1. Sn3ZnO4 [Pmm2]: r2SCAN+rVV10 cell volume V (Z = 1) 135.3 Å³, volume per atom 16.92 Å³
2. GdPdSb [P63mc]: r2SCAN cell volume V (Z = 2) 137.3 Å³
3. PdMg3 [Pnma]: r2SCAN cell volume V (Z = 4) 317.6 Å³
4. FeRu2(CO)6Cl6·3H2O [P-1]: r2SCAN+U+rVV10 cell volume V (60 atoms) 928.2 Å³